## rhombohedral KY4Th3As6Te2 (space group R-3m)
r²SCAN results
unit cell volume (hexagonal axes, 48 atoms): 1344 Å³
volume per atom: 28.01 Å³

## cubic Mn3Ir8Al5 (space group Pm-3m)
r²SCAN results
volume of the conventional unit cell (16 atoms): 218.4 Å³
volume per atom: 13.65 Å³

## tetragonal Cu4Rh2TiAl5 (space group I4/mmm)
r²SCAN results
conventional cell volume (Z = 2): 317.6 Å³

## monoclinic Zr3TiMo2N6 (space group C2/m)
r²SCAN results
volume of the conventional unit cell: 271.2 Å³
number of formula units Z: 2

## orthorhombic Sr2Au3Bi (space group Fmmm)
r²SCAN results
unit-cell volume: 1332 Å³
number of formula units Z: 8

## trigonal Hf3Ti2SSe9 (space group P3m1)
r2SCAN+rVV10 results
cell volume V: 355.9 Å³
number of formula units Z: 1
volume per atom: 23.73 Å³

## orthorhombic Al3PN2 (space group Cmc2_1)
MACE-MPA-0 (machine-learned potential) results
conventional cell volume: 320.3 Å³
number of formula units Z: 4

## Ti3NbC2N2 (space group Cmmm)
MACE-MPA-0 (machine-learned potential) results
unit cell volume (Z = 2): 161.9 Å³
volume per atom: 10.12 Å³

## monoclinic SnMoSe4 (space group Cm)
r2SCAN+rVV10 results
volume of the unit cell: 280.1 Å³
number of formula units Z: 2

## tetragonal BaPd4Ge4 (space group I4/m)
r²SCAN results
conventional cell volume: 360.3 Å³
number of atoms in the cell: 18
volume per atom: 20.01 Å³

## monoclinic AlNbO4 (space group C2/m)
r2SCAN+D3(BJ) results
cell volume: 280.4 Å³
number of formula units Z: 4
volume per atom: 11.68 Å³

## Ti3HfCP3 (space group R3m)
PBE results
unit cell volume (hexagonal axes, 24 atoms): 353.4 Å³
volume per atom: 14.73 Å³

## rhombohedral Si5C3 (space group R3m)
r²SCAN results
volume of the conventional unit cell (hexagonal axes, Z = 3): 297.5 Å³

## tetragonal SrLu2BeO5 (space group I4/mcm)
r²SCAN results
unit cell volume (36 atoms): 404.6 Å³

## trigonal AlInN2 (space group P3m1)
PET-OMat-S+D3(BJ) (machine-learned potential) results
unit cell volume: 51.86 Å³
number of formula units Z: 1

## monoclinic WMoSe4 (space group C2/m)
CHGNet 0.3.0+D3(BJ) (machine-learned potential) results
unit cell volume (24 atoms): 477.5 Å³

## Ag (space group Cmcm)
EAM (force field) results
conventional cell volume (8 atoms): 137.3 Å³

## monoclinic Cu2TiSe3 (space group Cm)
r²SCAN results
unit-cell volume (12 atoms): 261.0 Å³

## trigonal BeB2 (space group P-3m1)
r²SCAN results
cell volume (Z = 2): 43.74 Å³
volume per atom: 7.290 Å³

## orthorhombic In2GaP3 (space group Imm2)
r²SCAN results
volume of the conventional unit cell: 285.6 Å³
number of formula units Z: 2
volume per atom: 23.80 Å³

## cubic Mg2Si
LDA results
volume of the conventional unit cell: 244.8 Å³
number of formula units Z: 4
volume per atom: 20.40 Å³

## triclinic As2SO2 (space group P1)
rev-vdW-DF2 results
remark: doubtful: it relaxed to a cell whose proportions differ from the given one's by over 8%
unit-cell volume (5 atoms): 95.70 Å³

## tetragonal In5CP4 (space group I4/m)
PET-OMAD-S (machine-learned potential) results
cell volume (20 atoms): 379.4 Å³

## trigonal Sr3FeSn2O9 (space group P-3m1)
r2SCAN+U results
cell volume: 191.5 Å³
number of atoms in the cell: 15